First-principles data

Within r²SCAN, NaCl-type RuH is found to have a wavelength (dip in reflectance) of 700 nm and a reflectance (dip in reflectance) of 71 %. Within r²SCAN, As4 La2 Pd3 Zn1 in P-4m2 is found to have a wavelength (dip in reflectance) of 650 nm and a reflectance (dip in reflectance) of 44 %. Within r²SCAN, Ga2 Ir1 La1 Pd1 in P4/nmm is found to have a wavelength (dip in reflectance) of 500 nm and a reflectance (dip in reflectance) of 47 %. Within r²SCAN, Al1 Cu1 Ga1 in P4/nmm is found to have a wavelength (dip in reflectance) of 600 nm and a reflectance (dip in reflectance) of 43 %.